Simulation summary

CsK2Ho(PO4)2 (P-3m1) by r²SCAN → mean Bader basin volume (Cs) 32.5 Å³, mean Bader basin volume (K) 18.9 Å³, mean Bader basin volume (Ho) 12.9 Å³, mean Bader basin volume (P) 2.8 Å³, mean Bader basin volume (O) 16.4 Å³